When yttrium hexaboride (Pm-3m, cubic) is calculated with optB86b-vdW, the G_iso is 75.7 GPa, the isotropic Young's modulus is 198 GPa, the isotropic Poisson's ratio is 0.306 and the second-order elastic constant C11 is 455 GPa. When YB6 (Pm-3m) is measured, the Young's modulus is 383 GPa.

When RbTlCuCl4 (rubidium thallium copper chloride) (P21/m, monoclinic) is calculated with r²SCAN+rVV10, the E_hull is 63 meV/atom, the cohesive energy (E_coh) is 3.11 eV atom⁻¹, the density ρ is 4.16 g/cm^3 and the DFT+SOC formation energy is -1.293 eV atom⁻¹.

We ran r²SCAN+rVV10 on PbSnBrCl3 (Cmcm, orthorhombic) and found that its density of states effective mass of holes is 4.3 mₑ, its hole effective density of states (Nv) at 300 K is 2.2e+20 cm⁻³ and its VB1–VB2 splitting is 0.42 eV.

When Ce2Cu2O2TeSe (P4mm, tetragonal) is calculated with r²SCAN, the E_hull is 33 meV/atom, the cohesive energy (E_coh) is 5.37 eV atom⁻¹, the density ρ is 7.11 g/cm^3 and the DFT+SOC formation energy is -2.086 eV atom⁻¹.

When CrTiS3 (chromium titanium sulfide) (R-3, rhombohedral) is calculated with r²SCAN, the (ρλ)_max (worst transport axis) is 79.6 ×10⁻¹⁶ Ω m² and the transport spin polarization P_t is 100 %.

We ran HSE06 on Li13Mn4(PO4)3P4 (I-42m, tetragonal) and found that its largest site-resolved magnetic moment is 4.20 μ_B and its E(lowest non-FM order) − E(FM) is -347 meV per magnetic atom.

When BaZnMoF7 (barium zinc molybdenum fluoride) (P21/c, monoclinic) is calculated with r²SCAN+U, the E_hull is 0.0 meV/atom and the density ρ is 5.16 g/cm^3.

When CuAm2(SO4)2(TeO3)2 (P-1, triclinic) is calculated with r²SCAN+U, the Te 5s orbital occupancy per atom is 1.4, the centroid of the occupied Te 5s PDOS (E_VBM = 0) is -9.36 eV, the Te 5p orbital occupancy per atom is 1.9, the centroid of the occupied Te 5p PDOS (E_VBM = 0) is -5.41 eV, the S 3p orbital occupancy per atom is 1.2 and the centroid of the occupied S 3p PDOS (E_VBM = 0) is -7.92 eV.

We ran r²SCAN+U on neutral v_Gd in GdVO3 (gadolinium vanadium oxide) (Pnma, orthorhombic) (Gd-rich) and found that its change in total magnetization is -4 μ_B.

We ran PBEsol on a (010)-oriented film of NiV2Se4 (nickel vanadium selenide) (about 8 Å thick, with S for the outermost Se) and found that its average nearest-neighbor distance is 2.303 Å, its vertical distance between the top and bottom atoms is 7.146 Å and its first-neighbor distance from a substitutional site to the film's host atoms is 2.210 Å.

We ran r²SCAN+rVV10 on KIn2PaCl8 (potassium indium protactinium chloride) (P2/m, monoclinic) and found that its E_hull is 82 meV/atom, its cohesive energy (E_coh) is 3.74 eV atom⁻¹, its density ρ is 3.30 g/cm^3 and its DFT+SOC formation energy is -1.781 eV atom⁻¹.

We ran r²SCAN on Zr5CuSb3 (zirconium copper antimonide) (P63/mcm, hexagonal) and found that its orbital-resolved DOS at E_F for Zr 4d (eV⁻¹ per Zr atom) is 0.71, its orbital-resolved DOS at E_F for Cu 3d (eV⁻¹ per Cu atom) is 0.14, its orbital-resolved DOS at E_F for Sb 5s (eV⁻¹ per Sb atom) is 0.007 and its orbital-resolved DOS at E_F for Sb 5p (eV⁻¹ per Sb atom) is 0.067.